Calculated properties

| Compound | Symmetry | Case | Functional | κ$_C$/(κ$_P$ + κ$_C$) at room temperature (phonon BTE, HSE06, mass substitution on one element) [%] | Four-phonon scattering fraction for heat-carrying phonons at room temperature (BTE, HSE06, one element's mass changed) [%] | Median mean free path for heat conduction at room temperature from the phonon Boltzmann equation with HSE06 and a modified mass for one element [nm] | a-axis phonon thermal conductivity κ$_{ph}$ at room temperature from HSE06 Boltzmann transport with one element's mass artificially changed [W/mK] | Lattice thermal conductivity along the b axis at room temperature from the Boltzmann transport equation in HSE06 with the atomic mass of one element changed [W/mK] | HSE06 phonon thermal conductivity in the c direction at room temperature from the Boltzmann transport equation with the mass of one atomic species changed [W/mK] |
|---|---|---|---|---|---|---|---|---|---|
| pyrochlore Y2Ge2O7 | Fd-3m | temperature: 300, grain: 20, mass of: O, mass: 69.5 | Boltzmann equation in the hybrid HSE06, with O's mass set to 69.5 | 16.31 | 8.4 | 15.0 | 5.34 | 5.34 | 5.34 |